{"compound": "rhombohedral Co5Be3GeSi", "space_group": "#160", "method": "r2SCAN, harmonic", "r2SCAN phonon entropy S_ph(298 K) [J/(mol K)]": 189, "largest vibrational wavenumber at the Brillouin-zone centre (r2SCAN, LO shift omitted) [cm^-1]": 511, "frequency of the leading phonon instability in r²SCAN (negative, 0 if no mode is unstable) [cm^-1]": 0, "frequency of the lowest-lying optic mode at the Brillouin-zone centre (r²SCAN, imaginary taken as negative) [cm^-1]": 83, "phonon DOS centroid (r2SCAN) [cm^-1]": 317, "zero-point vibrational energy (ZPVE) from the r2SCAN meta-GGA [meV atom⁻¹]": 59.0}
{"compound": "Sr4As2Te", "space_group": "Fd-3m", "method": "r2SCAN+rVV10", "C_V,m at 50 K [J/(mol K)]": 84.7, "C_V,m at 100 K [J/(mol K)]": 139.3, "C_V,m at 200 K [J/(mol K)]": 164.5, "C_V,m at 298 K [J/(mol K)]": 170.1, "C_V,m at 600 K [J/(mol K)]": 173.6, "C_V,m at 1000 K [J/(mol K)]": 174.3}
{"compound": "monoclinic intermetallic Pd2Ag3Au4", "space_group": "#12", "method": "r2SCAN", "E_hull [meV atom⁻¹]": 2, "atomization energy per atom [eV per atom]": 3.50, "electronic density of states at the Fermi level N(E_F) [per eV per atom]": 0.28, "bare Sommerfeld coefficient [mJ/(mol K²)]": 5.85, "volumetric mass density [g/cm3]": 14.56, "energy of formation including the spin-orbit interaction [eV per atom]": -0.115}
{"compound": "antiperovskite Mn3ZnN", "space_group": "#221", "method": "r2SCAN", "E_hull [meV atom⁻¹]": 0.0, "atomization energy per atom [eV per atom]": 3.56, "electronic density of states at the Fermi level N(E_F) [per eV per atom]": 0.37, "bare Sommerfeld coefficient [mJ/(mol K²)]": 4.40, "volumetric mass density [g/cm3]": 6.62}
{"compound": "monoclinic strontium tungsten oxide SrW2O6", "space_group": "#12", "method": "r2SCAN+U", "phonon entropy S_ph(50 K) [J/(mol K)]": 20.7, "phonon entropy S_ph(100 K) [J/(mol K)]": 60.3, "phonon entropy S_ph(200 K) [J/(mol K)]": 134.1, "phonon entropy S_ph(298 K) [J/(mol K)]": 195.3, "phonon entropy S_ph(600 K) [J/(mol K)]": 329.4, "phonon entropy S_ph(1000 K) [J/(mol K)]": 438.3}
{"compound": "PtNiAl2", "space_group": "P4/mmm", "method": "PBEsol+DMFT", "coefficient of the T-linear term in the electronic heat capacity [mJ/(mol K²)]": 3.752}
{"compound": "rhombohedral rubidium indium neptunium sulfide Rb3InNp3S8", "space_group": "#166", "method": "r2SCAN+rVV10", "E_hull [meV atom⁻¹]": 50, "atomization energy per atom [eV per atom]": 4.64, "electronic density of states at the Fermi level N(E_F) [per eV per atom]": 0.21, "bare Sommerfeld coefficient [mJ/(mol K²)]": 7.3, "volumetric mass density [g/cm3]": 5.09, "energy of formation including the spin-orbit interaction [eV per atom]": -1.651}
{"compound": "tetragonal intermetallic Ba3Ca4Mg", "space_group": "#123", "method": "r2SCAN", "E_hull [meV atom⁻¹]": 34, "atomization energy per atom [eV per atom]": 2.01, "electronic density of states at the Fermi level N(E_F) [per eV per atom]": 0.80, "bare Sommerfeld coefficient [mJ/(mol K²)]": 15.04, "volumetric mass density [g/cm3]": 2.55}
{"compound": "monoclinic intermetallic NiCu4Zn3", "space_group": "#12", "method": "r2SCAN", "E_hull [meV atom⁻¹]": 58, "atomization energy per atom [eV per atom]": 3.15, "electronic density of states at the Fermi level N(E_F) [per eV per atom]": 0.31, "bare Sommerfeld coefficient [mJ/(mol K²)]": 5.84, "volumetric mass density [g/cm3]": 8.81}
{"compound": "cubic intermetallic ScCoPtGa", "space_group": "#216", "method": "r2SCAN", "E_hull [meV atom⁻¹]": 89, "atomization energy per atom [eV per atom]": 5.09, "electronic density of states at the Fermi level N(E_F) [per eV per atom]": 0.26, "bare Sommerfeld coefficient [mJ/(mol K²)]": 2.40, "volumetric mass density [g/cm3]": 10.25, "energy of formation including the spin-orbit interaction [eV per atom]": -0.765}
{"compound": "tetragonal intermetallic TiPtPdZn", "space_group": "#119", "system": "on the lattice of ScPtPdZn", "method": "PBEsol+DMFT", "coefficient of the T-linear term in the electronic heat capacity [mJ/(mol K²)]": 5.692}
{"compound": "hexagonal intermetallic NbNi2Al", "space_group": "#194", "expt.": "NbNi2Al (Heusler, Fm-3m): Sommerfeld coefficient 10.948 mJ/(mol K²)", "method": "PBEsol+DMFT", "coefficient of the T-linear term in the electronic heat capacity [mJ/(mol K²)]": 9.244}
{"compound": "perovskite caesium cadmium fluoride (CsCdF3)", "method": "r2SCAN", "C_V,m at 50 K [J/(mol K)]": 43.0, "C_V,m at 100 K [J/(mol K)]": 80.0, "C_V,m at 200 K [J/(mol K)]": 107.0, "C_V,m at 298 K [J/(mol K)]": 115.5, "C_V,m at 600 K [J/(mol K)]": 122.5, "C_V,m at 1000 K [J/(mol K)]": 124.0}
{"compound": "cubic potassium titanium ruthenium carbide K2TiRuC6", "space_group": "#225", "system": "on the lattice of K2TiRuO6", "method": "PBEsol+DMFT", "coefficient of the T-linear term in the electronic heat capacity [mJ/(mol K²)]": 10.15}
{"compound": "orthorhombic yttrium gold silicide Y2Au2Si3", "space_group": "#63", "method": "r2SCAN", "E_hull [meV atom⁻¹]": 61, "atomization energy per atom [eV per atom]": 4.89, "electronic density of states at the Fermi level N(E_F) [per eV per atom]": 0.26, "bare Sommerfeld coefficient [mJ/(mol K²)]": 4.20, "volumetric mass density [g/cm3]": 8.17, "energy of formation including the spin-orbit interaction [eV per atom]": -0.748}
{"compound": "tetragonal strontium ruthenium germanide SrRu2Ge2", "space_group": "#139", "system": "(101)-oriented surface, 11.9 Å film", "method": "PBEsol+DMFT", "coefficient of the T-linear term in the electronic heat capacity [mJ/(mol K²)]": 7.950}